Simulation summary

1. Al5AsSb4 (space group R3m), +2.25% shear strain between [0001] and [11-20]: MACE-MPA-0 (machine-learned potential) lowest Γ-point phonon frequency excluding acoustic modes (imaginary reported as negative) 37.22 cm⁻¹
2. CaBa$_{2}$B$_{2}$Se$_{4}$S$_{2}$ (space group P$\bar{1}$, #2): DFT-PBEsol lowest Γ-point phonon frequency excluding acoustic modes (imaginary reported as negative) 43.07 cm⁻¹, direction-averaged optical dielectric constant 5.701, static refractive index n(0) averaged over directions 2.388
3. r-BN (space group R3m), at 3 GPa: rev-vdW-DF2 lowest Γ-point phonon frequency excluding acoustic modes (imaginary reported as negative) 724.6 cm⁻¹, average lattice thermal conductivity of the isotopically pure crystal at room temperature 375.8 W/(m·K)
4. SrBa$_{2}$O$_{3}$ (space group Immm, #71): MACE-MPA-0+D3(BJ) (machine-learned potential) lowest Γ-point phonon frequency excluding acoustic modes (imaginary reported as negative) 71.69 cm⁻¹
5. AlFeGe (space group P4/nmm, #129), under +6.75% shear between [110] and [001]: DFT-r2SCAN lowest Γ-point phonon frequency excluding acoustic modes (imaginary reported as negative) 153.3 cm⁻¹
6. RaPdBr6 (space group R-3m): DFT-r2SCAN lowest Γ-point phonon frequency excluding acoustic modes (imaginary reported as negative) -30.63 cm⁻¹
7. ZnRhIrTa (space group I$\bar{4}$m2, #119), uniaxially strained by -0.75% along [001]: DFT-r2SCAN lowest Γ-point phonon frequency excluding acoustic modes (imaginary reported as negative) 135.8 cm⁻¹
8. GaHg$_{2}$CuSe$_{4}$ (space group I$\bar{4}$, #82): DFT-r2SCAN lowest Γ-point phonon frequency excluding acoustic modes (imaginary reported as negative) 28.71 cm⁻¹, lattice thermal conductivity (κ$_{xx}$ + κ$_{yy}$ + κ$_{zz}$)/3 at room temperature 1.094 W/(m·K), lattice thermal conductivity κ$_{⊥}$ (normal to c) at room temperature 1.132 W/(m·K), κ$_{L}$,c(300 K) 1.019 W/(m·K), average lattice thermal conductivity of the isotopically pure crystal at room temperature 1.098 W/(m·K)
9. Li2LuYSe4 (space group P2/m), on the lattice of Li2LaYSe4: DFT-PBEsol lowest Γ-point phonon frequency excluding acoustic modes (imaginary reported as negative) 56.21 cm⁻¹, direction-averaged optical dielectric constant 6.838, static refractive index n(0) averaged over directions 2.615
10. LiAg$_{2}$SbSe$_{4}$ (space group I$\bar{4}$2m, #121): PET-OMAD-S+D3(BJ) (machine-learned potential) lowest Γ-point phonon frequency excluding acoustic modes (imaginary reported as negative) 26.48 cm⁻¹
11. PtRhLaCa (space group Amm2, #38): DFT-r2SCAN lowest Γ-point phonon frequency excluding acoustic modes (imaginary reported as negative) 67.51 cm⁻¹
12. Mg3AlN3 (space group P4/mmm): DFT-HSE06 lowest Γ-point phonon frequency excluding acoustic modes (imaginary reported as negative) 135.2 cm⁻¹
13. HfInF$_{5}$ (space group Imm2, #44), keeping the InTiF$_{5}$ lattice: DFT-r2SCAN lowest Γ-point phonon frequency excluding acoustic modes (imaginary reported as negative) -86.39 cm⁻¹, direction-averaged optical dielectric constant 2.612, static refractive index n(0) averaged over directions 1.616
14. CsI$_{2}$ (space group C2/m, #12): DFT-PBEsol lowest Γ-point phonon frequency excluding acoustic modes (imaginary reported as negative) 11.97 cm⁻¹, direction-averaged optical dielectric constant 4.609, static refractive index n(0) averaged over directions 2.147
15. Bi$_{2}$SrO$_{6}$ (space group P$\bar{3}$1m, #162): vdW-DF-cx lowest Γ-point phonon frequency excluding acoustic modes (imaginary reported as negative) 69.31 cm⁻¹
16. InAl3P3Sb (space group P3m1): MACE-MPA-0 (machine-learned potential) lowest Γ-point phonon frequency excluding acoustic modes (imaginary reported as negative) 50.57 cm⁻¹
17. Cu$_{2}$LiAu (space group P4/mmm, #123): DFT-PBEsol lowest Γ-point phonon frequency excluding acoustic modes (imaginary reported as negative) 131.6 cm⁻¹, phonon-limited basal-plane resistivity at room temperature 4.087 μΩ cm, ρ$_{ph}$(300 K) along c 3.977 μΩ cm, electron-phonon mass enhancement parameter λ 0.176, electronic mean free path ℓ at room temperature 25.91 nm
18. Pb$_{2}$CaF$_{6}$ (space group Immm, #71): DFT-r2SCAN lowest Γ-point phonon frequency excluding acoustic modes (imaginary reported as negative) 58.40 cm⁻¹, direction-averaged optical dielectric constant 2.879, static refractive index n(0) averaged over directions 1.697
19. Sr2P2O7 (space group C2/m): DFT-PBEsol lowest Γ-point phonon frequency excluding acoustic modes (imaginary reported as negative) 56.82 cm⁻¹, direction-averaged optical dielectric constant 2.727, static refractive index n(0) averaged over directions 1.651
20. LaLuCo2Si2 (space group Imma), -2.4% uniaxial strain along [100]: DFT-PBEsol lowest Γ-point phonon frequency excluding acoustic modes (imaginary reported as negative) 88.34 cm⁻¹
21. Ti2RhPtPb2 (space group P-6m2), on the lattice of Ti2RhPtAl2: DFT-r2SCAN lowest Γ-point phonon frequency excluding acoustic modes (imaginary reported as negative) 65.75 cm⁻¹
22. HfCuAs$_{2}$ (space group R$\bar{3}$m, #166): DFT-PBEsol lowest Γ-point phonon frequency excluding acoustic modes (imaginary reported as negative) 27.80 cm⁻¹
23. Ga$_{4}$B$_{2}$As$_{3}$Sb$_{3}$ (space group P3m1, #156): MACE-MPA-0 (machine-learned potential) lowest Γ-point phonon frequency excluding acoustic modes (imaginary reported as negative) 28.78 cm⁻¹
24. GaCuGe$_{2}$O$_{6}$ (space group R3, #146), keeping the CuGaSn$_{2}$O$_{6}$ lattice: SevenNet-l3i5 (machine-learned potential) lowest Γ-point phonon frequency excluding acoustic modes (imaginary reported as negative) 67.55 cm⁻¹
25. Mg2Hg2Zn3Te7 (space group R3m): DFT-r2SCAN lowest Γ-point phonon frequency excluding acoustic modes (imaginary reported as negative) 14.80 cm⁻¹
26. HfSrO$_{3}$ (space group R$\bar{3}$, #148): DFT-r2SCAN lowest Γ-point phonon frequency excluding acoustic modes (imaginary reported as negative) 115.7 cm⁻¹, direction-averaged optical dielectric constant 3.628, static refractive index n(0) averaged over directions 1.905, birefringence Δn (n$_{e}$ − n$_{o}$) -0.089
27. Sn$_{2}$CdPbSe$_{4}$ (space group P2/m, #10): PET-OMAD-S (machine-learned potential) lowest Γ-point phonon frequency excluding acoustic modes (imaginary reported as negative) 33.36 cm⁻¹
28. CoLaP (space group I4$_{1}$md, #109), keeping the LaRhP lattice: DFT-r2SCAN lowest Γ-point phonon frequency excluding acoustic modes (imaginary reported as negative) 89.29 cm⁻¹
29. Ta$_{3}$TiSi$_{2}$ (space group Fmm2, #42): HSEsol lowest Γ-point phonon frequency excluding acoustic modes (imaginary reported as negative) 117.9 cm⁻¹
30. B$_{5}$AlAs$_{2}$Sb$_{4}$ (space group P3m1, #156): DFT-r2SCAN lowest Γ-point phonon frequency excluding acoustic modes (imaginary reported as negative) 40.50 cm⁻¹
31. Zr2SnS5Se (space group P3m1), at 3 GPa: PET-OMAD-S+D3(BJ) (machine-learned potential) lowest Γ-point phonon frequency excluding acoustic modes (imaginary reported as negative) 41.37 cm⁻¹
32. Cu$_{2}$BiLaO$_{2}$Te$_{2}$ (space group P4mm, #99), keeping the LaYCu$_{2}$O$_{2}$Te$_{2}$ lattice: MACE-MPA-0 (machine-learned potential) lowest Γ-point phonon frequency excluding acoustic modes (imaginary reported as negative) 29.77 cm⁻¹